SevenNet-l3i5 (machine-learned potential) predicts that GeTiO4 (C222_1) has a cell volume V (Z = 4) of 518.2 Å³. PBEsol predicts that AgCuCdSnSe4 (C2) has a cell volume (Z = 2) of 409.6 Å³. PBEsol gives Mn6SiGeC2 (I-42m) (remark: doubtful) a conventional cell volume of 207.8 Å³ and a number of formula units Z of 2. PET-OMAD-S (machine-learned potential) gives HfNb2N (P4/nmm) a unit cell volume of 117.6 Å³, a number of formula units Z of 2 and a volume per atom of 14.70 Å³. r2SCAN predicts that LaCu2Zn4 (I4/mmm) has a cell volume V (14 atoms) of 225.8 Å³. MACE-MPA-0 (machine-learned potential) predicts that BaNb2O6 (P4/mmm) has a cell volume V (Z = 1) of 133.3 Å³. HSE12s predicts that Pt2Co4AlGa5 (I4/mmm) has a unit-cell volume (24 atoms) of 298.2 Å³. r2SCAN gives PrAg7O12 (Im-3) a volume of the unit cell of 484.0 Å³, a number of atoms in the cell of 40 and a volume per atom of 12.10 Å³.